Computed values

When Cs3FeO4 (Pba2) is calculated with r2SCAN+U (remark: the magnetic order is undecided), the largest atomic moment is 2.32 μB, the magnetisation is 0.10 T and the lead of parallel spins over the best other order is 0.3 meV per magnetic atom.
We ran r2SCAN+rVV10 on K2Ni(CO3)2 (R-3m) and found that its largest atomic moment is 1.70 μB, its magnetisation is 0.00 T and its lead of parallel spins over the best other order is -17 meV per magnetic atom.
We ran r²SCAN on CaMgV2O4 (R-3m, no. 166) and found that its largest atomic moment is 2.12 μB, its magnetisation is 0.00 T and its lead of parallel spins over the best other order is -229 meV per magnetic atom.
When La2FeReN5 (P4/mmm, no. 123) is calculated with r²SCAN, the largest atomic moment is 2.10 μB, the magnetisation is 0.22 T, the size of the spin polarisation at Fermi level is 54 % and the lead of parallel spins over the best other order is 118 meV per magnetic atom.
When CsPd3S4 (P6/mmm, no. 191) is calculated with r²SCAN, the largest atomic moment is 0.17 μB, the magnetisation is 0.05 T, the size of the spin polarisation at Fermi level is 92 % and the lead of parallel spins over the best other order is 2 meV per magnetic atom.
We ran r²SCAN on CaCrB4 (Cmmm, no. 65) and found that its largest atomic moment is 2.06 μB, its magnetisation is 0.00 T and its lead of parallel spins over the best other order is -262 meV per magnetic atom.
We ran r2SCAN+U on CaMn2F6 (Pmn21, no. 31) and found that its largest atomic moment is 4.22 μB, its magnetisation is 0.00 T and its lead of parallel spins over the best other order is -22 meV per magnetic atom.
We ran r2SCAN+U+rVV10 on Ba3V2O7 (I4/mmm, no. 139) and found that its largest atomic moment is 0.76 μB, its magnetisation is 0.00 T and its lead of parallel spins over the best other order is -53 meV per magnetic atom.
When CaEuZr2O6 (Pmc21, no. 26) is calculated with r²SCAN, the largest atomic moment is 6.64 μB, the magnetisation is 0.00 T and the lead of parallel spins over the best other order is -2 meV per magnetic atom.
We ran r2SCAN+U on Li5Co2F12 (P312) (remark: the magnetic order is undecided) and found that its largest atomic moment is 3.16 μB, its magnetisation is 0.00 T and its lead of parallel spins over the best other order is -1 meV per magnetic atom.
We ran r²SCAN on Fe2Se3 (diiron triselenide) (Cc, no. 9) and found that its largest atomic moment is 3.39 μB, its magnetisation is 0.00 T and its lead of parallel spins over the best other order is -511.4 meV per magnetic atom.
When PdTiTeO6 (P312, no. 149) is calculated with r²SCAN, the largest atomic moment is 1.35 μB, the magnetisation is 0.00 T and the lead of parallel spins over the best other order is -32 meV per magnetic atom.
We ran r²SCAN on MnVSe2 (Pnnm, no. 58) and found that its largest atomic moment is 4.30 μB, its magnetisation is 0.00 T and its lead of parallel spins over the best other order is -157 meV per magnetic atom.
When TiMoF6 (P21/c) is calculated with r2SCAN+U (remark: the magnetic order is undecided), the largest atomic moment is 1.77 μB, the magnetisation is 0.42 T and the lead of parallel spins over the best other order is 0.0 meV per magnetic atom.
When Ba2CrO4 (Pnma, no. 62) is calculated with r2SCAN+U, the largest atomic moment is 1.48 μB, the magnetisation is 0.00 T and the lead of parallel spins over the best other order is -1 meV per magnetic atom.
When YCo2 (P63/mmc) is calculated with r²SCAN, the largest atomic moment is 1.71 μB, the magnetisation is 0.62 T, the size of the spin polarisation at Fermi level is 33 % and the lead of parallel spins over the best other order is 41 meV per magnetic atom. Experiment gives YCo2 (amorphous) a saturation moment per atom of 1.07 μB (approximate, moment per Co atom).